DFT results

## LiCoAsO4 in P21/m
r2SCAN+U results
volume of the conventional unit cell (14 atoms): 149.0 Å³

## CuInGeSe4 in I-4
r2SCAN+rVV10 results
unit cell volume (14 atoms): 351.8 Å³